Computed values

Q: What does DFT-r2SCAN give for Nb4Pd3PtGe4 (niobium palladium platinum germanide) (space group #6)?
A: The cell volume (Z = 1) is 190.8 Å³.

Task: estimate the DFT-PBEsol result for AsGa7Sb6 (space group #119).
Answer: cell volume 774.7 Å³, number of atoms in the cell 28 and volume per atom 27.67 Å³

Q: What does DFT-r2SCAN give for Ru2Ga2Ge (ruthenium gallium germanide) (space group #107)?
A: The cell volume is 139.1 Å³ and the number of formula units Z is 2.

Q: What does DFT-r2SCAN give for ZrCo6Ga5 (space group Cmmm)?
A: The cell volume is 298.8 Å³ and the number of atoms in the cell is 24.

Task: estimate the DFT-r2SCAN result for Mg4Cd3O7 (magnesium cadmium oxide) (space group #139).
Answer: cell volume 314.1 Å³, number of atoms in the cell 28 and volume per atom 11.22 Å³

Task: estimate the DFT-r2SCAN result for NaMn2CuAs2 (sodium manganese copper arsenide) (space group #129).
Answer: cell volume 221.6 Å³, number of atoms in the cell 12 and volume per atom 18.47 Å³

Q: What does r2SCAN+rVV10 give for C16H24N6O10 (space group #2)?
A: The cell volume (56 atoms) is 469.8 Å³.

Q: What does DFT (LDA) give for CaZrPbO5 (calcium zirconium lead oxide) (space group #2)?
A: The cell volume is 216.9 Å³ and the number of formula units Z is 2.

Q: What does DFT-HSE06 give for AlAs3GaIn2P (space group #8)?
A: The cell volume is 398.0 Å³, the number of atoms in the cell is 16 and the volume per atom is 24.88 Å³.

Q: What does DFT-PBE give for La2CoSnO6 (lanthanum cobalt tin oxide) (space group #14)?
A: The cell volume is 268.0 Å³ and the number of atoms in the cell is 20.

Q: What does r2SCAN+rVV10 give for Sc4C3 (scandium carbide) (space group #220)?
A: The cell volume is 370.4 Å³ and the number of formula units Z is 4.

Q: What does DFT-r2SCAN give for MgBeVN3 (magnesium beryllium vanadium nitride) (space group #9)?
A: The cell volume (24 atoms) is 247.2 Å³.